{"formula": "trigonal GeO2(10-10)/AgCoO2(0001) stack", "xc": "r2SCAN+rVV10", "shortest distance across the interface [Å]": 2.15}
{"formula": "4H-carborundum", "case": "C vacancy, on the 2a site, fractional coordinates 0, 0, 0.19", "xc": "hybrid DFT (HSE06)", "remark": "further charges may be stable", "(+/2+) double donor level above the valence band [eV]": 1.66, "(+/2+) double donor level below the conduction band [eV]": 1.48, "(0/+) donor level above the valence band [eV]": 1.76, "(0/+) donor level below the conduction band [eV]": 1.38, "(2−/0) transition level above the valence band [eV]": 2.75, "(2−/0) transition level below the conduction band [eV]": 0.39}
{"formula": "Pd6Pt5Cu", "sg": "Cmmm", "xc": "DFT (r2SCAN)", "intensity reflection coefficient at 450 nm [%]": 68, "intensity reflection coefficient at 550 nm [%]": 73, "intensity reflection coefficient at 633 nm [%]": 77, "intensity reflection coefficient at 650 nm [%]": 77}
{"formula": "Cu2ZrF8", "sg": "I222, orthorhombic", "xc": "hybrid DFT (HSE06)", "computed band-gap energy [eV]": 5.4}
{"formula": "BaAgScS3", "sg": "Cmcm, orthorhombic", "xc": "DFT (r2SCAN)", "principal component of the electric field gradient at the scandium site [×10²¹ V/m²]": 1.62, "asymmetry parameter η of the Sc EFG tensor": 0.14, "absolute value of eQV_zz/h at the scandium nucleus [MHz]": 8.63, "highest zero-field quadrupole resonance frequency of the Sc nuclei [MHz]": 1.85}
{"formula": "HfMgAl2", "sg": "P4/mmm, tetragonal", "xc": "hybrid DFT (HSE06)", "Debye characteristic temperature from elastic data [K]": 440.9}
{"formula": "Hf2ZrPt4Sb4", "sg": "I-42m, tetragonal", "xc": "DFT (r2SCAN)", "5s orbital population per Sb atom (occupied states)": 1.6, "VBM-referenced center of mass of the occupied Sb 5s partial DOS [eV]": -9.74, "5p orbital population per Sb atom (occupied states)": 3.6, "VBM-referenced center of mass of the occupied Sb 5p partial DOS [eV]": -3.22}
{"formula": "AgCrOF4", "sg": "P-1, triclinic", "xc": "r2SCAN+U", "plasma frequency ωp [eV]": 1.93, "Fermi velocity vF (rms) [×10⁵ m/s]": 2.39, "electrical resistivity times electron MFP [×10⁻¹⁶ Ω m²]": 43.6, "minimum plasma frequency [eV]": 0.45, "maximum Drude plasma frequency [eV]": 3.27, "product of resistivity and electron mean free path along the most favourable axis [×10⁻¹⁶ Ω m²]": 16.7}
{"formula": "Y2Sc", "sg": "Cmcm, orthorhombic", "case": "at the lattice parameters of La2Sc", "xc": "DFT (PBEsol)", "density of states N(E) averaged over approximately EF ± 0.4 eV [states/eV per atom]": 1.814, "direction-averaged ωp [eV]": 3.281, "direction-averaged resistivity scaling figure of merit (ρ0λ) [10⁻¹⁶ Ω m²]": 11.46}
{"formula": "Y2CoSn4", "sg": "Amm2, orthorhombic", "xc": "DFT (r2SCAN)", "volume per atom [A^3/atom]": 24}
{"formula": "K2PbCr2O8", "sg": "R-3m, rhombohedral", "case": "electrons", "xc": "r2SCAN + SOC", "thermopower S with 1e+18 carriers/cm³ at 900 K [μV/K]": -719, "thermopower S with 1e+19 carriers/cm³ at 900 K [μV/K]": -521, "thermopower S with 1e+20 carriers/cm³ at 900 K [μV/K]": -323, "thermopower S with 1e+21 carriers/cm³ at 900 K [μV/K]": -136}
{"formula": "HgCd2S3", "sg": "Cc, monoclinic", "xc": "DFT (r2SCAN)", "volume per atom [A^3/atom]": 26}
{"formula": "Co2Fe3", "sg": "C2/m, monoclinic", "case": "biaxial ε∥ = -2.4%, (001) plane", "xc": "MEAM (force field)", "elastic strain energy [meV per atom]": 17.94, "direction-averaged in-plane stress σip (positive for tension) [GPa]": -10.86}
{"formula": "Ba4RhSbO8", "sg": "Cmmm, orthorhombic", "case": "O vacancy, Wyckoff position 4j (0, 0.35, 0.5)", "xc": "hybrid DFT (HSE06)", "remark": "further charges may be stable", "(+/2+) double donor level above the valence band [eV]": 0.05, "(+/2+) double donor level below the conduction band [eV]": 1.80, "(0/+) donor level above the valence band [eV]": 0.19, "(0/+) donor level below the conduction band [eV]": 1.65}
{"formula": "Pb2SnHgS4", "sg": "P2/m, monoclinic", "xc": "MACE-MPA-0 (machine-learned potential)", "remark": "without LO-TO splitting", "ω_max(Γ) [cm-1]": 232}
{"formula": "YScCF2", "sg": "P3m1, trigonal", "xc": "r2SCAN shifted to the HSE06 gap", "computed absorption onset relative to the band gap [eV]": 0.35, "direct absorption edge (α = 10 μm⁻¹) [eV]": 2.43, "direct optical absorption coefficient α at λ = 589 nm [per μm]": 0.00, "ideal solar cell efficiency for a 0.5 μm thick absorber with direct absorption only [%]": 13.1}
{"formula": "K3CoF6 (tripotassium hexafluorocobaltate)", "sg": "C2/m, monoclinic", "xc": "r2SCAN+U", "shortest Co–F distance [Å]": 1.91, "shortest K–F distance [Å]": 2.53}
{"formula": "Sc3Pd12Ga", "sg": "P4/mmm", "xc": "DFT (r2SCAN)", "real dielectric function ε1(633 nm)": 16, "imaginary relative permittivity (2nk) at 633 nm": 26}
{"formula": "AmSb", "sg": "Fm-3m", "xc": "r2SCAN+rVV10", "C11 [GPa]": 133, "C12 [GPa]": 8.1, "C44 [GPa]": 11.1}
{"formula": "Rb2K2F5", "sg": "Cmce, orthorhombic", "xc": "DFT (r2SCAN)", "orbital-resolved DOS at EF for F 2p (eV⁻¹ per F atom)": 2.08}
{"formula": "NaBi2RhO6", "sg": "R3, rhombohedral", "xc": "DFT (r2SCAN)", "formation energy relative to the convex hull [meV per atom]": 29, "cohesive energy per atom [eV/atom]": 4.03, "theoretical density [g/cm3]": 7.81, "SOC-corrected formation energy [eV/atom]": -1.127}
{"formula": "ZnBeTe2", "sg": "I-42d", "xc": "DFT (r2SCAN)", "volume per atom [A^3/atom]": 25}
{"formula": "BiAlTeO6", "sg": "P-31c, trigonal", "xc": "hybrid DFT (HSE06)", "computed band-gap energy [eV]": 3.8}
{"formula": "Sc7PBr12", "sg": "R-3", "xc": "r2SCAN+rVV10", "volume per atom [A^3/atom]": 26}
{"formula": "La8Zn2Ga", "sg": "C2/m, monoclinic", "xc": "DFT (r2SCAN)", "width of the photon-energy range with hyperbolic dispersion [eV]": 0.00, "absorptive part ε2 of the interband dielectric function averaged from 800 to 2500 nm": 54}
{"formula": "ordered PbZr0.8Ti0.2O3", "sg": "Cm, monoclinic", "xc": "r2SCAN shifted to the HSE06 gap", "long-wavelength refractive index": 2.30, "high-frequency dielectric constant": 5.29, "index of refraction at 589 nm": 2.38, "birefringence Δn at long wavelengths": 0.054, "optical birefringence at 589 nm": 0.065, "Abbe number (νd)": 23}
{"formula": "Ca3Bi5", "sg": "I-4m2, tetragonal", "xc": "r2SCAN+rVV10", "B0 [GPa]": 43}
{"formula": "PuSi3", "sg": "Pm-3m, cubic", "xc": "DFT (PBEsol)", "remark": "not the ground state", "mean Fermi velocity ⟨vF⟩ [10⁵ m/s]": 2.077, "near-EF spin polarization [%]": 53.17, "Hill shear modulus [GPa]": 89.13, "polycrystalline Young's modulus (Hill) [GPa]": 210.9, "elastic stiffness coefficient c11 [GPa]": 222.6, "elastic stiffness coefficient c12 [GPa]": 55.27}
{"formula": "Na3ErTm2S6", "sg": "C2/m", "xc": "DFT (r2SCAN)", "electron effective mass along a [m₀]": 0.48, "electron effective mass along b [m₀]": 0.48, "electron effective mass perpendicular to the ab plane [m₀]": 0.73}
{"formula": "ZrAu6Zn", "sg": "C2/m, monoclinic", "xc": "DFT (r2SCAN)", "shortest Au–Zn distance [Å]": 2.74, "shortest Zr–Au distance [Å]": 2.86}
{"formula": "Ni2CuZn6", "sg": "P-3m1, trigonal", "xc": "DFT (r2SCAN)", "absorptive part of the interband relative permittivity at 3 eV": 16, "absorptive part of the interband relative permittivity at 5 eV": 8.5}
{"formula": "ZrRhBi", "sg": "F-43m", "case": "electrons", "xc": "r2SCAN + SOC", "remark": "The undoped crystal's own electrons and holes change the coefficient by 10 μV/K or more up to 10¹⁸ per cm³ at 900 K, and the second set's often at heavier doping and lower temperature too. Those values hang on the gap, and on giving electrons and holes the same relaxation time. HSE06 gives these bands a gap of 1.25 eV", "thermopower S with 1e+18 carriers/cm³ at 300 K [μV/K]": -682, "thermopower S with 1e+19 carriers/cm³ at 300 K [μV/K]": -484, "thermopower S with 1e+20 carriers/cm³ at 300 K [μV/K]": -287, "thermopower S with 1e+21 carriers/cm³ at 300 K [μV/K]": -107}